Simulation summary

compound & symmetry & functional & result \\
\hline
In2PSb & P-4m2, #115 & DFT-PBEsol & unit cell volume 119.2 Å³; number of formula units Z 1; volume per atom 29.79 Å³ \\
Hf-Ta-W compound HfTa4W5 & P4/mmm, #123 & DFT-r2SCAN & unit cell volume (Z = 1) 171.3 Å³ \\
GeSn6C & R3m, #160 & PET-OMat-S (machine-learned potential) & unit cell volume (hexagonal axes) 733.8 Å³; number of formula units Z 3 \\
CaAgAu2Ga & I-4m2 & DFT-r2SCAN & unit cell volume 209.0 Å³; number of formula units Z 2 \\
CaCO3 & R3m, #160 & DFT-r2SCAN & unit cell volume (hexagonal axes) 169.9 Å³; number of formula units Z 3; volume per atom 11.33 Å³ \\
La2Pt & Pnma & DFT-PBEsol & unit cell volume 330.0 Å³; number of atoms in the cell 12 \\
zinc-blende InP & F-43m & optB88-vdW & unit cell volume 213.5 Å³; number of atoms in the cell 8 \\
HfCuNi & I4mm & DFT-r2SCAN & unit cell volume 86.16 Å³; number of formula units Z 2 \\